Crystal & Symmetry & Functional & Remark & Result \\
\hline
TaLu3O7 & P2_1/c & r2SCANh & - & magnetic moment per formula unit 0.00 μB \\
Rh7Co & Fm-3m & HISS & not the ground state & total magnetic moment 3.45 μB/formula unit \\
Co2MnCrZr2 & Cmcm & LDA & another spin order may be lower & magnetic moment 1.16 μB per formula unit \\
Ru4Fe3Ge & Im-3m & r²SCAN & - & magnetic moment per formula unit 0.00 μB \\
In5Hg5As6Se4 & P-4m2 & GGA-PBE & - & magnetic moment per formula unit 0.00 μB \\
Mn2SSe & P2_1/m & GGA-PBE & - & magnetic moment 0.00 μB/formula unit \\
CoRu4V5 & P4/mmm & BEEF-vdW & another spin order may be lower & total spin moment 3.25 μB/formula unit \\
Co12Y2Ge7 & P-6 & GGA-PBE & another spin order may be lower & magnetic moment 3.07 μB/formula unit \\
AlCoTi2 & P4/mmm & GGA-PBE & another spin order may be lower & net magnetic moment 0.56 μB/formula unit \\
Al3GaO6 & I4_1/amd & HSE & - & magnetic moment 0.00 μB/formula unit \\
SnHgCs2 & Cmme & r²SCAN & - & magnetic moment per formula unit 0.00 μB \\
C12H8Cl2N4Ni & P2_1/c & r2SCAN+rVV10 & - & total spin moment 2.00 μB per formula unit \\
YMg3AsP2 & C2/m & r2SCAN+rVV10 & - & magnetic moment 0.00 μB per formula unit \\
Fe3Mn3CaGeP3 & P-6m2 & GGA-PBE & - & total magnetic moment per formula unit 9.26 μB \\
YSrRbF6 & P-6 & HSE & - & total spin moment 0.00 μB per formula unit \\
V2K2Br5Cl & Amm2 & r2SCAN+rVV10 & not the ground state & net magnetic moment 6.0 μB/formula unit \\
Pt2Sr & Fd-3m & r²SCAN & - & magnetic moment per formula unit 0.00 μB \\
FeAs3O7 & C2221 & r²SCAN & not the ground state; doubtful: it relaxed to a cell whose proportions differ from the given one's by over 8% & total moment μ_tot 5.00 μB per formula unit \\
VNbTi2O8 & P2/m & AM05 & another spin order may be lower & net moment 1.90 μB/formula unit \\
NaCo2(SeO4)2(OH)·H2O & Cm & r2SCAN+rVV10 & - & magnetic moment 0.00 μB per formula unit \\
Eu2Hg6Al3 & R-3c & PBE+U & - & magnetic moment 0.00 μB per formula unit \\
K3SbS4 & Cmc21 & r2SCAN+rVV10 & - & net magnetic moment 0.00 μB/formula unit \\
samarium oxyfluoride & Pnma & HSE & another spin order may be lower & total spin moment 5.00 μB/formula unit \\
Bi3Mg2Li5 & Imm2 & HSE & - & total moment μ_tot 0.00 μB per formula unit \\
Ta3B4 & Immm & r²SCAN & - & total magnetic moment 0.00 μB/formula unit \\
Pt4Ba3Sb4 & Immm & r2SCAN+rVV10 & - & total magnetic moment 0.00 μB/formula unit \\
RbTe4 & P2_1/c & r2SCAN+rVV10 & - & total magnetic moment 0.00 μB/formula unit \\
MgFeRh2 & Fm-3m & r²SCAN & - & magnetic moment 4.39 μB per formula unit \\
Co2FeGdB2 & Cmmm & r²SCAN & - & net moment 5.30 μB/formula unit \\
WFeMnSr2Ba2SbO12 & P4_2 & r²SCAN & - & total spin moment 0.00 μB/formula unit \\
FeSbO3 & R3m & r2SCAN+U+rVV10 & - & magnetic moment per formula unit 0.00 μB \\
α-magnesium orthosilicate & - & HSE & - & magnetic moment 0.00 μB per formula unit \\